Calculated properties

Q: What does r²SCAN+rVV10 give for Co4Ti3Mn (Im-3m)?
A: The unit-cell volume is 203.7 Å³ and the number of atoms in the cell is 16.

Q: What does r²SCAN+rVV10 give for MgZnGa2Al2Te2Se6 (P1, #1)?
A: The unit-cell volume is 365.7 Å³ and the number of formula units Z is 1.

Q: What does PBE give for β-Li2SO4 (P21/c, #14)?
A: The unit-cell volume (28 atoms) is 340.0 Å³.

Task: estimate the MS2 result for CaMgPd2Ga2 (P-3m1, #164).
Answer: unit-cell volume (Z = 1) 113.4 Å³

Q: What does HSE06 give for SnSi3 (Pmmn, #59)?
A: The unit-cell volume (8 atoms) is 186.7 Å³.

Q: What does r2SCAN give for Ta4IrMg3 (Pmmm)?
A: The unit-cell volume (Z = 1) is 139.9 Å³ and the volume per atom is 17.49 Å³.

Task: estimate the SevenNet-l3i5+D3(BJ) (machine-learned potential) result for Be2Br3Cl (P1, #1).
Answer: unit-cell volume 149.0 Å³, number of formula units Z 1 and volume per atom 24.83 Å³

Task: estimate the r²SCAN+D3(BJ) result for SrBi2S4 (Cmcm).
Answer: unit-cell volume (28 atoms) 726.2 Å³

Q: What does MS-PBEl give for BaSrAg2P2 (P-3m1, #164)?
A: The unit-cell volume is 150.6 Å³, the number of formula units Z is 1 and the volume per atom is 25.09 Å³.

Task: estimate the PET-MAD-S 1.6 (machine-learned potential) result for Ni2CuSn (I4/mmm, #139).
Answer: unit-cell volume (Z = 2) 103.1 Å³ and volume per atom 12.89 Å³

Task: estimate the PBEsol result for MnSe (Fm-3m, #225) (remark: not the ground state).
Answer: unit-cell volume 143.5 Å³ and number of formula units Z 4

Q: What does r2SCAN give for Na2Ca2Bi3 (I213, #199)?
A: The unit-cell volume (28 atoms) is 898.8 Å³ and the volume per atom is 32.10 Å³.

Task: estimate the PET-OMAD-S (machine-learned potential) result for B4PAsBiSb (Pm, #6).
Answer: unit-cell volume (Z = 2) 250.0 Å³

Q: What does r2SCAN give for Sc5Sb3AsS (Imm2, #44)?
A: The unit-cell volume (20 atoms) is 460.5 Å³ and the volume per atom is 23.02 Å³.

Q: What does rVV10 give for Zr4Te7Se (P3m1, #156)?
A: The unit-cell volume is 369.4 Å³ and the number of atoms in the cell is 12.

Task: estimate the r²SCAN+rVV10 result for MnSnSb2 (I-42d).
Answer: unit-cell volume 520.5 Å³ and number of atoms in the cell 16

Task: estimate the HSE03 result for Hf2GaAl3 (R-3m).
Answer: unit-cell volume (hexagonal axes) 307.2 Å³ and number of atoms in the cell 18

Task: estimate the PBEsol result for RaAg2SnSe4 (I222, #23).
Answer: unit-cell volume 451.7 Å³ and number of formula units Z 2

Task: estimate the r2SCAN result for Sc4NBr3Cl2 (C2/m).
Answer: unit-cell volume (20 atoms) 427.6 Å³

Task: estimate the PBE result for U2Ag9Al8 (R-3m, #166).
Answer: unit-cell volume (hexagonal axes, 57 atoms) 1056 Å³ and volume per atom 18.52 Å³

Q: What does r2SCAN give for MnPd4In3 (P4/mmm, #123)?
A: The unit-cell volume is 134.7 Å³ and the number of formula units Z is 1.

Q: What does PBEsol give for SnBi2As (C2/m, #12)?
A: The unit-cell volume (Z = 2) is 227.4 Å³.

Q: What does AM05 give for Sc3Pd2Sn4 (P-6, #174)?
A: The unit-cell volume is 186.1 Å³ and the number of formula units Z is 1.

Task: estimate the PET-OMAD-S (machine-learned potential) result for vacancy-ordered double perovskite Cs2SnCl6 (Fm-3m, #225).
Answer: unit-cell volume 1108 Å³, number of formula units Z 4 and volume per atom 30.77 Å³

Task: estimate the rev-vdW-DF2 result for PtOSe (P3m1).
Answer: unit-cell volume (3 atoms) 45.24 Å³

Q: What does r²SCAN+rVV10 give for Ag2CdAt4 (I-42m, #121)?
A: The unit-cell volume is 550.6 Å³ and the number of atoms in the cell is 14.

Task: estimate the r²SCAN+rVV10 result for Rb2ScNpTe4 (P2/m, #10).
Answer: unit-cell volume (8 atoms) 290.1 Å³ and volume per atom 36.26 Å³

Task: estimate the PET-OMat-S (machine-learned potential) result for TaNbC (P3m1, #156).
Answer: unit-cell volume 42.39 Å³, number of formula units Z 1 and volume per atom 14.13 Å³

Q: What does r²SCAN+D4 give for SbOCl (Pnma, #62)?
A: The unit-cell volume (12 atoms) is 280.8 Å³ and the volume per atom is 23.40 Å³.

Task: estimate the PBEsol result for Mg3ZnO4 (C2/m, #12).
Answer: unit-cell volume (16 atoms) 150.9 Å³

Q: What does PET-MAD-S 1.6 (machine-learned potential) give for cubic Laves phase Au2Pb?
A: The unit-cell volume (24 atoms) is 524.0 Å³.

Q: What does PET-MAD-S 1.6 (machine-learned potential) give for CaPtH4 (Immm, #71)?
A: The unit-cell volume is 128.8 Å³, the number of atoms in the cell is 12 and the volume per atom is 10.73 Å³.